Sr3CuMnO6 (C2/c) | r2SCAN+U | copper 3d occupation number per atom 9.2 | barycentre of the filled part of the Cu 3d band referenced to the valence band edge Ev -3.51 eV | manganese 3d occupation number per atom 4.8 | barycentre of the filled part of the Mn 3d band referenced to the valence band edge Ev -3.64 eV | oxygen 2p occupation number per atom 5.2 | barycentre of the filled part of the O 2p band referenced to the valence band edge Ev -2.03 eV
BaScHO2 (P3221) | r2SCAN | barium 5p occupation number per atom 5.9 | barycentre of the filled part of the Ba 5p band referenced to the valence band edge Ev -10.92 eV | scandium 3d occupation number per atom 1.4 | barycentre of the filled part of the Sc 3d band referenced to the valence band edge Ev -2.07 eV | oxygen 2p occupation number per atom 5.1 | barycentre of the filled part of the O 2p band referenced to the valence band edge Ev -1.72 eV
Ti2PdIn (P21/m) | r2SCAN | titanium 3d occupation number per atom 2.9 | titanium 3d band centre (filled states only, Fermi level at zero) -1.51 eV | palladium 4d occupation number per atom 9.2 | palladium 4d band centre (filled states only, Fermi level at zero) -3.45 eV | indium 5s occupation number per atom 1.2 | indium 5s band centre (filled states only, Fermi level at zero) -6.23 eV
Y2Pt9Sb (P4/mmm) | r2SCAN | antimony 5p occupation number per atom 3.0 | antimony 5p band centre (filled states only, Fermi level at zero) -5.90 eV
BaCo2Sn4O11 (C2/c) | r2SCAN+U | tin 5p occupation number per atom 0.9 | barycentre of the filled part of the Sn 5p band referenced to the valence band edge Ev -4.67 eV | oxygen 2p occupation number per atom 5.1 | barycentre of the filled part of the O 2p band referenced to the valence band edge Ev -3.15 eV
Nb3Mo2Pd (P4/mmm) | r2SCAN | niobium 4d occupation number per atom 4.1 | niobium 4d band centre (filled states only, Fermi level at zero) -2.43 eV | molybdenum 4d occupation number per atom 5.3 | molybdenum 4d band centre (filled states only, Fermi level at zero) -2.22 eV | palladium 4d occupation number per atom 9.1 | palladium 4d band centre (filled states only, Fermi level at zero) -4.00 eV
Ca3PdCu8 (R3m) | r2SCAN | palladium 4d occupation number per atom 9.6 | palladium 4d band centre (filled states only, Fermi level at zero) -2.56 eV | copper 3d occupation number per atom 9.8 | copper 3d band centre (filled states only, Fermi level at zero) -3.17 eV
Pb2Hg4O(NO3)6 (Fd-3m) | r2SCAN | lead 6s occupation number per atom 2.0 | barycentre of the filled part of the Pb 6s band referenced to the valence band edge Ev -4.82 eV | lead 6p occupation number per atom 0.8 | barycentre of the filled part of the Pb 6p band referenced to the valence band edge Ev -3.70 eV | mercury 5d occupation number per atom 9.9 | barycentre of the filled part of the Hg 5d band referenced to the valence band edge Ev -4.82 eV
CeRhTe (F-43m) | r2SCAN | tellurium 5s occupation number per atom 1.6 | barycentre of the filled part of the Te 5s band referenced to the valence band edge Ev -12.42 eV | tellurium 5p occupation number per atom 4.2 | barycentre of the filled part of the Te 5p band referenced to the valence band edge Ev -4.30 eV
YBi2TaO8 (Cmmm) | r2SCAN | yttrium 4d occupation number per atom 1.1 | yttrium 4d band centre (filled states only, Fermi level at zero) -3.85 eV | bismuth 6s occupation number per atom 1.5 | bismuth 6s band centre (filled states only, Fermi level at zero) -8.95 eV | bismuth 6p occupation number per atom 1.1 | bismuth 6p band centre (filled states only, Fermi level at zero) -5.18 eV
LaYPd2In4 (Amm2) | r2SCAN | lanthanum 5d occupation number per atom 2.2 | lanthanum 5d band centre (filled states only, Fermi level at zero) -2.31 eV | lanthanum 4f occupation number per atom 0.2 | lanthanum 4f band centre (filled states only, Fermi level at zero) -1.80 eV | yttrium 4d occupation number per atom 1.9 | yttrium 4d band centre (filled states only, Fermi level at zero) -2.17 eV
Rb6Cl5F (C2/m) | r2SCAN+rVV10 | rubidium 4p occupation number per atom 6.0 | barycentre of the filled part of the Rb 4p band referenced to the valence band edge Ev -8.20 eV | chlorine 3p occupation number per atom 5.8 | barycentre of the filled part of the Cl 3p band referenced to the valence band edge Ev -0.37 eV | fluorine 2p occupation number per atom 5.8 | barycentre of the filled part of the F 2p band referenced to the valence band edge Ev -0.77 eV